Simulation summary

crystal	symmetry	system	theory	result	experiment
tetragonal InPd5As	P4/mmm	-	r²SCAN	E_above_hull 0.0 meV atom⁻¹; atomisation energy per atom 4.21 eV per atom; total density of states (TDOS) at EF 0.15 per eV per atom; Sommerfeld constant without mass enhancement 2.52 mJ/(mol K²); mass per unit volume 10.6 g cm⁻³	-
RuAl2	Cmcm	-	PBEsol+DMFT	electronic specific heat coefficient 2.409 mJ/(mol K²)	-
orthorhombic Ba3Se2S	Immm	-	r2SCAN+rVV10	heat capacity Cv at 50 K 73.8 J/(mol K); heat capacity Cv at 100 K 120.6 J/(mol K); heat capacity Cv at 200 K 141.6 J/(mol K); heat capacity Cv at 298 K 145.8 J/(mol K); heat capacity Cv at 600 K 148.8 J/(mol K); heat capacity Cv at 1000 K 149.4 J/(mol K)	-
Co3PtAl4	Im-3m	-	PBEsol+DMFT	electronic specific heat coefficient 36.040 mJ/(mol K²)	-
cubic CoFe	Fd-3m	-	r²SCAN	phonon entropy at 50 K 1.6 J/(mol K); phonon entropy at 100 K 10.6 J/(mol K); phonon entropy at 200 K 32.8 J/(mol K); phonon entropy at 298 K 49.8 J/(mol K); phonon entropy at 600 K 82.8 J/(mol K); phonon entropy at 1000 K 108.0 J/(mol K)	-
tetragonal Al2Mn	P4/mmm	-	PBEsol+DMFT	electronic specific heat coefficient 21.534 mJ/(mol K²)	-
Ba2TiNbO6	Fm-3m	at 4 GPa	PBEsol+DMFT	electronic specific heat coefficient 8.42 mJ/(mol K²)	-
skutterudite Pt4SrGe12	-	-	PBEsol with spin–orbit coupling	superconducting gap parameter Δ 0.77 meV; relative spread of SC gap values 16 %; superconducting London penetration depth 83 nm; SC coherence length (ξ) 59 nm; renormalized Sommerfeld coefficient γ0(1 + λep) 35 mJ/(K² mol of formula units); density of states at the Fermi level for both spins 0.47 per eV per atom	Sommerfeld coefficient 41 mJ/(mol K²) (filled skutterudite, specific heat)
tetragonal AgHf2Sc2	I4/mmm	-	r²SCAN	E_above_hull 54 meV atom⁻¹; atomisation energy per atom 4.79 eV per atom; total density of states (TDOS) at EF 0.96 per eV per atom; Sommerfeld constant without mass enhancement 11.25 mJ/(mol K²); mass per unit volume 8.43 g cm⁻³; spin-orbit-corrected formation energy per atom -0.067 eV per atom	-
orthorhombic NiNbGe(100) slab	Pnma	d_slab = 6.2 Å	PBEsol+DMFT	electronic specific heat coefficient 14.589 mJ/(mol K²)	-
trigonal TiZrHfN3	P3m1	-	PBEsol+DMFT	electronic specific heat coefficient 5.628 mJ/(mol K²)	-
triclinic Cr4P7O24	P-1	-	r2SCAN+U	E_above_hull 13 meV atom⁻¹; total density of states (TDOS) at EF 0.17 per eV per atom; Sommerfeld constant without mass enhancement 13.7 mJ/(mol K²); mass per unit volume 3.16 g cm⁻³	-
tetragonal Ni2ZrSr	P4/mmm	-	PBEsol+DMFT	electronic specific heat coefficient 6.392 mJ/(mol K²)	-
orthorhombic ZnRh2Ni5	Fmmm	-	r²SCAN	E_above_hull 60 meV atom⁻¹; atomisation energy per atom 4.50 eV per atom; total density of states (TDOS) at EF 0.70 per eV per atom; Sommerfeld constant without mass enhancement 13.20 mJ/(mol K²); mass per unit volume 9.95 g cm⁻³	-
tetragonal TaTiC2	P4/mmm	-	r²SCAN	heat capacity Cv at 50 K 8.8 J/(mol K); heat capacity Cv at 100 K 26.4 J/(mol K); heat capacity Cv at 200 K 53.6 J/(mol K); heat capacity Cv at 298 K 71.2 J/(mol K); heat capacity Cv at 600 K 90.8 J/(mol K); heat capacity Cv at 1000 K 96.4 J/(mol K)	-
Al3Si	Pm-3m	-	r²SCAN	E_above_hull 155 meV atom⁻¹; atomisation energy per atom 3.71 eV per atom; total density of states (TDOS) at EF 0.36 per eV per atom; Sommerfeld constant without mass enhancement 3.44 mJ/(mol K²); mass per unit volume 2.95 g cm⁻³	-